Calculated properties

hexagonal Ca-Pd-Sn compound CaPd₂Sn in P6₃/mmc by DFT-r2SCAN → energy above hull (E_hull) 19 meV/atom, E_coh 4.13 eV/atom, total DOS at the Fermi energy 0.52 per eV per atom, bare electronic specific heat coefficient γ 4.96 mJ/(mol K²), crystallographic density Dx 7.44 g/cm³, E_form (SOC) -0.744 eV/atom
luzonite-type InGa₃P₄ by DFT-r2SCAN → volume V at T = 300 K 21.71 Å³/atom, mass density at 300 K 4.28 g/cm³, static bulk modulus B0 82 GPa, K(T = 0 K) 80 GPa, K(T = 300 K) 80 GPa, constant-pressure heat capacity at 300 K 176.8 J/(mol K)
orthorhombic Mn-Co-Al compound MnCo₅Al₆ in Cmmm by DFT-r2SCAN → energy above hull (E_hull) 32 meV/atom, E_coh 4.50 eV/atom, total DOS at the Fermi energy 0.24 per eV per atom, bare electronic specific heat coefficient γ 6.8 mJ/(mol K²), crystallographic density Dx 6.01 g/cm³
tetragonal Sc-Zr-Zn compound ScZr₅Zn₄ in P4/mmm by DFT-r2SCAN → energy above hull (E_hull) 47 meV/atom, E_coh 4.06 eV/atom, total DOS at the Fermi energy 0.45 per eV per atom, bare electronic specific heat coefficient γ 10.5 mJ/(mol K²), crystallographic density Dx 6.49 g/cm³
triclinic SrCa₇Mn₇TiO₂₃ in P1 by r2SCAN+U → energy above hull (E_hull) 46 meV/atom, total DOS at the Fermi energy 0.08 per eV per atom, bare electronic specific heat coefficient γ 7.4 mJ/(mol K²), crystallographic density Dx 4.53 g/cm³
tetragonal samarium iron carbide (SmFe₂C₂) in I4/mmm by PBEsol+DMFT → Sommerfeld coefficient 6.920 mJ/(mol K²)
orthorhombic GeRuS in Pmn2₁ by DFT-r2SCAN → heat capacity at 50 K and constant volume 9.6 J/(mol K), heat capacity at 100 K and constant volume 32.4 J/(mol K), heat capacity at 200 K and constant volume 57.6 J/(mol K), heat capacity at 298 K and constant volume 66.0 J/(mol K), heat capacity at 600 K and constant volume 72.6 J/(mol K), heat capacity at 1000 K and constant volume 74.1 J/(mol K)
cubic Mg-Rh-Ir compound Mg₂RhIr in Fm3̄m by DFT-r2SCAN → energy above hull (E_hull) 52 meV/atom, E_coh 4.38 eV/atom, total DOS at the Fermi energy 0.56 per eV per atom, bare electronic specific heat coefficient γ 5.24 mJ/(mol K²), crystallographic density Dx 9.67 g/cm³, E_form (SOC) -0.368 eV/atom
tetragonal Hf-Ir-Bi compound Hf₄IrBi₂ in I4/mcm by DFT-r2SCAN → energy above hull (E_hull) 0.0 meV/atom, E_coh 5.81 eV/atom, total DOS at the Fermi energy 0.37 per eV per atom, bare electronic specific heat coefficient γ 6.16 mJ/(mol K²), crystallographic density Dx 13.45 g/cm³, E_form (SOC) -0.495 eV/atom
monoclinic Fe₃Ge₂O₈ in P2₁/c by r2SCAN+U → vibrational entropy S_vib at T = 50 K 9 J/(mol K), vibrational entropy S_vib at T = 100 K 47 J/(mol K), vibrational entropy S_vib at T = 200 K 143 J/(mol K), vibrational entropy S_vib at T = 298 K 229 J/(mol K), vibrational entropy S_vib at T = 600 K 420 J/(mol K), vibrational entropy S_vib at T = 1000 K 576 J/(mol K)
tetragonal lanthanum palladium zinc antimonide (La₂Pd₃ZnSb₄) in P4̄m2, on the lattice of La2Ni3ZnSb4 by PBEsol+DMFT → Sommerfeld coefficient 5.86 mJ/(mol K²)
tetragonal V-Cr-Rh compound V₄Cr₃Rh in P4/mmm by DFT-r2SCAN → energy above hull (E_hull) 35 meV/atom, E_coh 4.48 eV/atom, total DOS at the Fermi energy 0.43 per eV per atom, bare electronic specific heat coefficient γ 8.08 mJ/(mol K²), crystallographic density Dx 7.44 g/cm³
hexagonal Ti₁₀Ge₃Si₃ in P6̄2m by DFT-r2SCAN → energy above hull (E_hull) 2 meV/atom, E_coh 5.30 eV/atom, total DOS at the Fermi energy 0.51 per eV per atom, bare electronic specific heat coefficient γ 19.4 mJ/(mol K²), crystallographic density Dx 5.17 g/cm³
hexagonal hafnium nickel silicide (Hf₂Ni₃Si) in P6₃/mmc by DFT-r2SCAN → energy above hull (E_hull) 50 meV/atom, E_coh 5.88 eV/atom, total DOS at the Fermi energy 0.72 per eV per atom, bare electronic specific heat coefficient γ 10.20 mJ/(mol K²), crystallographic density Dx 11.36 g/cm³, E_form (SOC) -0.659 eV/atom
monoclinic Ba₂Ag(BO₃)₂ in C2/m by DFT-r2SCAN → vibrational entropy S_vib at T = 50 K 26 J/(mol K), vibrational entropy S_vib at T = 100 K 81 J/(mol K), vibrational entropy S_vib at T = 200 K 175 J/(mol K), vibrational entropy S_vib at T = 298 K 246 J/(mol K), vibrational entropy S_vib at T = 600 K 400 J/(mol K), vibrational entropy S_vib at T = 1000 K 529 J/(mol K)
orthorhombic niobium vanadium nitride (NbVN₂) in Pmm2, 1 + 1 superlattice by PBEsol+DMFT → Sommerfeld coefficient 1.076 mJ/(mol K²)
Mg2Ta2O5 in P-3 by PET-MAD, harmonic, on a structure that the potential relaxed and DFT didn't → edge ratio ν_high/ν_low of the lowest-lying vibrational band gap predicted by an ML potential (1 for a gapless spectrum) 1, MLIP zero-point energy E_ZPE 66.8 meV/atom, vibrational entropy at 298 K from a machine-learning potential 165.6 J/(mol K)
tetragonal Ba₂Ca₂BiAsO in I4mm by r2SCAN+rVV10 → vibrational entropy S_vib at T = 50 K 40.6 J/(mol K), vibrational entropy S_vib at T = 100 K 108.5 J/(mol K), vibrational entropy S_vib at T = 200 K 206.5 J/(mol K), vibrational entropy S_vib at T = 298 K 270.9 J/(mol K), vibrational entropy S_vib at T = 600 K 389.9 J/(mol K), vibrational entropy S_vib at T = 1000 K 478.1 J/(mol K)
MnP-type palladium monosilicide (PdSi) by PET-MAD, by thermodynamic integration → melting temperature from a universal interatomic potential 1085 K, heat of fusion by a universal potential 42.0 kJ/mol, volume change on melting (universal potential) 4.8 %; vs expt.: melting point = 901 °C
tetragonal Pt-Cu-Au-In compound PtCuAuIn in I4̄m2 by DFT-r2SCAN → energy above hull (E_hull) 84 meV/atom, E_coh 4.11 eV/atom, total DOS at the Fermi energy 0.28 per eV per atom, bare electronic specific heat coefficient γ 2.64 mJ/(mol K²), crystallographic density Dx 14.75 g/cm³, E_form (SOC) -0.247 eV/atom
rhombohedral La-Rh-Ir-Pt compound La₆RhIrPt₂ in R3 by DFT-r2SCAN → energy above hull (E_hull) 46 meV/atom, E_coh 5.61 eV/atom, total DOS at the Fermi energy 0.73 per eV per atom, bare electronic specific heat coefficient γ 17.3 mJ/(mol K²), crystallographic density Dx 8.12 g/cm³, E_form (SOC) -0.829 eV/atom
orthorhombic Ba-Ir-Cu compound Ba₆IrCu₂ in Pnnm by DFT-r2SCAN → energy above hull (E_hull) 68 meV/atom, E_coh 3.09 eV/atom, total DOS at the Fermi energy 0.54 per eV per atom, bare electronic specific heat coefficient γ 11.52 mJ/(mol K²), crystallographic density Dx 4.61 g/cm³, E_form (SOC) -0.059 eV/atom
half-Heusler TaPtGa by DFT-r2SCAN → heat capacity at 50 K and constant volume 20.1 J/(mol K), heat capacity at 100 K and constant volume 48.9 J/(mol K), heat capacity at 200 K and constant volume 66.6 J/(mol K), heat capacity at 298 K and constant volume 71.1 J/(mol K), heat capacity at 600 K and constant volume 73.8 J/(mol K), heat capacity at 1000 K and constant volume 74.4 J/(mol K)
tetragonal Sr-Pt-Zn-In compound Sr₂Pt₃Zn₄In in P4̄m2 by DFT-r2SCAN → energy above hull (E_hull) 50 meV/atom, E_coh 3.55 eV/atom, total DOS at the Fermi energy 0.39 per eV per atom, bare electronic specific heat coefficient γ 9.1 mJ/(mol K²), crystallographic density Dx 9.31 g/cm³, E_form (SOC) -0.632 eV/atom
cubic Zr-Mo-Mn compound ZrMoMn₄ in F4̄3m by DFT-r2SCAN → energy above hull (E_hull) 90 meV/atom, E_coh 4.03 eV/atom, total DOS at the Fermi energy 0.63 per eV per atom, bare electronic specific heat coefficient γ 8.94 mJ/(mol K²), crystallographic density Dx 7.42 g/cm³
YNi3ZnAl in P2/m by DFT-r2SCAN → energy above hull (E_hull) 17 meV/atom, E_coh 4.34 eV/atom, total DOS at the Fermi energy 0.58 per eV per atom, bare electronic specific heat coefficient γ 8.16 mJ/(mol K²), crystallographic density Dx 6.81 g/cm³
monoclinic Ba₆As₂PO in P2₁/c by r2SCAN+rVV10 → energy above hull (E_hull) 91 meV/atom, E_coh 4.08 eV/atom, total DOS at the Fermi energy 0.32 per eV per atom, bare electronic specific heat coefficient γ 7.5 mJ/(mol K²), crystallographic density Dx 4.95 g/cm³
ScMn6Sn2Ge4 in P6/mmm by DFT-r2SCAN → energy above hull (E_hull) 63 meV/atom, E_coh 3.71 eV/atom, total DOS at the Fermi energy 0.37 per eV per atom, bare electronic specific heat coefficient γ 11.3 mJ/(mol K²), crystallographic density Dx 7.50 g/cm³, E_form (SOC) -0.214 eV/atom
Ni5SnSb in P4/mmm by PBEsol+DMFT → Sommerfeld coefficient 10.430 mJ/(mol K²)
ZrTa3Si2 in Fmm2 by DFT-r2SCAN → energy above hull (E_hull) 62 meV/atom, E_coh 7.12 eV/atom, total DOS at the Fermi energy 0.55 per eV per atom, bare electronic specific heat coefficient γ 7.86 mJ/(mol K²), crystallographic density Dx 11.42 g/cm³, E_form (SOC) -0.643 eV/atom
MoAlC in P4/nmm, on the lattice of NbAlC by PBEsol+DMFT → Sommerfeld coefficient 3.621 mJ/(mol K²)
CaCd2 in Imma by DFT-r2SCAN → heat capacity at 50 K and constant volume 39.3 J/(mol K), heat capacity at 100 K and constant volume 61.8 J/(mol K), heat capacity at 200 K and constant volume 71.1 J/(mol K), heat capacity at 298 K and constant volume 73.2 J/(mol K), heat capacity at 600 K and constant volume 74.4 J/(mol K), heat capacity at 1000 K and constant volume 74.7 J/(mol K)